KNaWBr6 (space group P-31c, no. 163) by r²SCAN+U+rVV10 → quadrupole coupling size (Br) 214 MHz, highest NQR line (Br) 108 MHz
MgAuIn (space group P-62m, no. 189) by r²SCAN → quadrupole coupling size (In) 101 MHz, highest NQR line (In) 16.4 MHz